Simulation summary

| compound | symmetry | functional | result |
|---|---|---|---|
| Na2OsRuF12 | C2 | SevenNet-0 (machine-learned potential) | volume of the unit cell 501.2 Å³; number of formula units Z 2 |
| Al2InGaPSb3 | Amm2 | hybrid DFT (HSE06) | volume of the unit cell 452.1 Å³; number of formula units Z 2; volume per atom 28.25 Å³ |
| Ni3P | I-4 | DFT (r2SCAN) | volume of the unit cell (Z = 8) 340.2 Å³ |
| MnFe2PdCo2 | P4mm | rVV10 | volume of the unit cell (Z = 1) 76.42 Å³ |
| Sr3RhC4 | C2/m | DFT (r2SCAN) | volume of the unit cell 299.5 Å³; number of formula units Z 2; volume per atom 18.72 Å³ |
| BaPbSO6 | P312 | r2SCAN+rVV10 | volume of the unit cell (Z = 1) 130.3 Å³ |
| Ga3In2N4Sb | Imm2 | DFT (LDA) | volume of the unit cell 323.4 Å³; number of atoms in the cell 20; volume per atom 16.17 Å³ |
| Sr2Pt2SiGe5 | Amm2 | DFT-PBEsol | volume of the unit cell 397.5 Å³; number of formula units Z 2 |